DFT results

We ran PBE0 on Mg2Ti3O8 in P1, no. 1 (remark: without LO-TO splitting) and found that its highest zone-center phonon is 840 cm-1.
We ran r2SCAN+U on ZnMnF4 in Pnc2, no. 30 (remark: without LO-TO splitting) and found that its highest zone-center phonon is 491 cm-1.